First-principles data

ZrAuAg4 (space group P6/mmm)
functional: PBEsol
unit-cell volume: 105.6 Å³
number of formula units Z: 1

CsSc(SO4)2 (space group P-3m1)
functional: r²SCAN
unit cell volume (12 atoms): 205.6 Å³